DFT results

[G0W0@r²SCAN] Sc2NS in R-3m, rhombohedral: excited-electron lifetime at 2 eV from one-shot GW = 4.3 fs, G0W0 electron inelastic mean free path at 2 eV = 1.4 nm, G0W0 electron inelastic mean free path at 5 eV = 0.4 nm
[G0W0@r²SCAN] Al4AuSr in Cmcm, orthorhombic, start: r²SCAN: excited-electron lifetime at 2 eV from one-shot GW = 13.5 fs, G0W0 electron inelastic mean free path at 2 eV = 7.2 nm, hot-hole lifetime at 2 eV (G0W0) = 8.3 fs, hot-hole inelastic mean free path λh at 2 eV from one-shot GW = 4.9 nm, G0W0 electron inelastic mean free path at 5 eV = 1.4 nm
[G0W0@r²SCAN] Ti2ON in R-3m: excited-electron lifetime at 2 eV from one-shot GW = 2.8 fs, G0W0 electron inelastic mean free path at 2 eV = 0.6 nm, G0W0 electron inelastic mean free path at 5 eV = 0.2 nm, hot-hole lifetime at 2 eV (G0W0) = 3.0 fs, hot-hole inelastic mean free path λh at 2 eV from one-shot GW = 1.8 nm